Simulation summary

crystal, symmetry, theory, remark, result
TaMn2B4, "Immm, no. 71", DFT-r2SCAN, "metallic, and in good metals electrons carry most of the heat", electronic thermal conductivity by Wiedemann Franz at 300 K (PBEsol) 61 W/(m K); bulk over shear modulus 1.21; longitudinal sound speed 7.83 km/s; transverse sound speed 4.91 km/s; mean sound speed 5.41 km/s; Debye temperature 779 K; minimum lattice thermal conductivity 2.3 W/(m K)
RbKPu2Cl8, "P2/m, no. 10", r²SCAN+rVV10, -, electron mass (along b) 29 m_e